DFT results

DFT-r2SCAN gives C₄PtSc₃ in #71 a N(EF) of 0.17 per eV per atom.

DFT-r2SCAN gives Hf₅Ru₆Ta in #71 a N(EF) of 0.35 per eV per atom.

DFT-r2SCAN predicts that Pd₂RhSr₆ in #14 has a N(EF) of 0.57 per eV per atom.

DFT-r2SCAN predicts that AlGa₂Ni₅ in #139 has a N(EF) of 0.50 per eV per atom.